Simulation summary

At the r²SCAN level, CoSnSb in #31 shows a volume of the conventional unit cell of 120.8 Å³ and a number of atoms in the cell of 6.
According to PBE0, Mg2GeO4 in #227 has a volume of the conventional unit cell (Z = 8) of 561.1 Å³.
According to r²SCAN+D4, NO2I in Pmmn has a volume of the conventional unit cell (8 atoms) of 176.5 Å³.
At the r²SCAN level, Ti3WO8 in Immm shows a volume of the conventional unit cell (Z = 2) of 256.4 Å³.
According to HSEsol, CsAuCl2 in #194 has a volume of the conventional unit cell (8 atoms) of 380.8 Å³.
According to SCAN, InGaAlBSb4 in #82 has a volume of the conventional unit cell of 434.7 Å³ and a number of atoms in the cell of 16.
At the r²SCAN+rVV10 level, Rb3AuS2 in #167 shows a volume of the conventional unit cell (hexagonal axes) of 1249 Å³ and a number of formula units Z of 6.
At the LDA level, YZrSnC in #164 shows a volume of the conventional unit cell of 152.7 Å³ and a number of atoms in the cell of 8.
According to r²SCAN, HgCdSSe in #25 has a volume of the conventional unit cell (4 atoms) of 109.6 Å³.
At the PBEsol level, TiIrCo4 in #216 shows a volume of the conventional unit cell of 281.0 Å³ and a number of atoms in the cell of 24.
According to r²SCAN+rVV10, Tl3CrSe4 in #217 has a volume of the conventional unit cell of 450.1 Å³ and a number of atoms in the cell of 16.
According to PBEsol, BaCaZr2O6 in #44 has a volume of the conventional unit cell of 274.7 Å³ and a number of formula units Z of 2.
At the PET-MAD-S 1.6 (machine-learned potential) level, PtRu3 in Pmmm shows a volume of the conventional unit cell (Z = 1) of 55.72 Å³.
At the HSE06 level, ordered Hf0.5Zr0.5Rh3 in #123 shows a volume of the conventional unit cell (8 atoms) of 119.3 Å³.
According to HSE06, SrYScTe4 in #10 has a volume of the conventional unit cell (Z = 1) of 251.8 Å³.
According to PET-OMAD-S (machine-learned potential), ZnSiN2 in R3m has a volume of the conventional unit cell (hexagonal axes, 12 atoms) of 125.6 Å³.
According to r²SCAN, Sn2O in P42/mnm has a volume of the conventional unit cell (6 atoms) of 129.9 Å³.
According to r²SCAN, Sn2BiTaO6 in #38 has a volume of the conventional unit cell (Z = 2) of 328.5 Å³.
According to PET-MAD-S 1.6 (machine-learned potential), hexagonal La2O3 has a volume of the conventional unit cell (Z = 1) of 81.51 Å³.
At the PET-OMAD-S (machine-learned potential) level, CdAlSbSe in #160 shows a volume of the conventional unit cell (hexagonal axes, Z = 3) of 341.9 Å³.
At the PET-OMat-S (machine-learned potential) level, ZrHfRu in #107 shows a volume of the conventional unit cell (Z = 2) of 113.4 Å³.
At the PBE level, Mo2Al3 in #139 shows a volume of the conventional unit cell (10 atoms) of 155.0 Å³.
At the r²SCAN level, ZrFeRh4Zn2 in #123 shows a volume of the conventional unit cell of 114.2 Å³ and a number of formula units Z of 1.
At the r²SCAN level, Ni2As in #129 shows a volume of the conventional unit cell (Z = 2) of 74.16 Å³.